Simulation summary

[DFT-PBE] S3 W1 (space group Pm3̄m): unit-cell volume = 102.8 Å³, number of formula units Z = 1, volume per atom = 25.70 Å³
[DFT-HSE06] Co2 Ge1 Si1 Ta2 (space group Pm): volume of the conventional unit cell = 84.48 Å³, number of formula units Z = 1, volume per atom = 14.08 Å³
[DFT (LDA)] 1T-SnSe₂: cell volume V = 73.20 Å³, number of formula units Z = 1
[DFT-r2SCAN] NbGe2 (space group P6222): volume of the unit cell = 145.6 Å³, number of formula units Z = 3
[DFT-PBEsol] Al3 As2 In1 N2 (space group P4̄m2): unit cell volume = 131.3 Å³, number of formula units Z = 1, volume per atom = 16.42 Å³
[DFT-PBEsol] Li2 Na1 S2 Se2 V1 (space group Cmm2): volume of the unit cell = 495.2 Å³, number of atoms in the cell = 16
[r²SCAN+rVV10] Mo2 Se1 Ta2 Te7 (space group Pm): cell volume = 308.1 Å³, number of formula units Z = 1
[DFT-r2SCAN] Nb4Ir (space group I4/m): unit cell volume = 171.4 Å³, number of formula units Z = 2
[DFT-PBEsol] C1 Ge2 O6 (space group C2): cell volume = 200.4 Å³, number of formula units Z = 2
[DFT-PBEsol] Co6 Ni1 Pd5 (space group Immm) (remark: doubtful: it relaxed to a cell whose proportions differ from the given one's by over 8%): unit cell volume (24 atoms) = 296.2 Å³
[AM05] Cu1 Ga1 Te4 Zn2 (space group I4̄2m): cell volume (16 atoms) = 441.8 Å³, volume per atom = 27.61 Å³
[DFT-PBEsol] Fe1 Mo1 Ti2 (space group P2/m): cell volume (Z = 1) = 55.73 Å³